Calculated properties

According to r2SCAN+rVV10, RbTlHgTe2 [No. 13] has a unit cell volume (10 atoms) of 380.4 Å³.